RuCuAl4 (C2/m) by PBEsol -> unit cell volume 166.0 Å³, number of formula units Z 2